Calculated properties

| formula | space group | system | theory | remark | (S²σ/τ)_max at T = 300 K [×10¹⁰ W/(m K² s)] | (S²σ/τ)_max at T = 600 K [×10¹⁰ W/(m K² s)] | (S²σ/τ)_max at T = 900 K [×10¹⁰ W/(m K² s)] |
|---|---|---|---|---|---|---|---|
| Mg3Nb6O11 | P-3m1 | holes | HSE06 + spin-orbit coupling | - | 10 | 25 | 35 |
| Ag2CdSiTe4 | No. 121 | electrons | r²SCAN + spin-orbit coupling | The undoped crystal's own electrons and holes change the coefficient by 10 μV/K or more up to 10¹⁸ per cm³ at 900 K, and the second set's often at heavier doping and lower temperature too. Those values hang on the gap, and on giving electrons and holes the same relaxation time. r2SCAN usually makes a gap too narrow. HSE06 gives these bands a gap of 0.90 eV | 4.1 | 14 | 26 |
| CdZn4O5 | No. 119 | electrons | HSE06 + spin-orbit coupling | - | 2.0 | 5.3 | 9.4 |
| pseudo-orthorhombic CaAl2Si2O8 | - | electrons | r²SCAN + spin-orbit coupling | - | 3.0 | 8.2 | 15 |
| LT-ZrMo2O8 | - | holes | HSE06 + spin-orbit coupling | - | 12 | 15 | 15 |
| Te2SO7 | No. 31 | electrons | r²SCAN + spin-orbit coupling | - | 15 | 29 | 35 |
| SrBi2O6 | P-31m | electrons | r²SCAN + spin-orbit coupling | - | 2.6 | 7.2 | 13 |
| Pb6S5 | No. 12 | electrons | HSE06 + spin-orbit coupling | - | 16 | 32 | 30 |
| InGa2N3 | Cc | electrons | HSE06 + spin-orbit coupling | - | 1.6 | 4.3 | 7.7 |
| K3MoO3(PO4) | No. 12 | holes | HSE06 + spin-orbit coupling | The holes are so heavy that they may hop rather than move in bands, which the calculation assumes | 1.9 | 1.3 | 1.4 |
| ThNBr | No. 129 | holes | HSE06 + spin-orbit coupling | - | 36 | 69 | 84 |
| Li2Sr6Cr2ON8 | P-1 | electrons | r²SCAN + spin-orbit coupling | - | 7.9 | 17 | 20 |